Simulation summary

* Rb2K2HgP2 (space group R-3m): PBEsol+D3 volume of the unit cell (hexagonal axes, 21 atoms) 745.5 Å³